Computed values

| crystal | space group | functional | unit cell volume (hexagonal axes) [Å³] | number of atoms in the cell |
|---|---|---|---|---|
| Sc$_{3}$Sb$_{2}$ | R$\bar{3}$m | DFT (LDA) | 722.9 | 30 |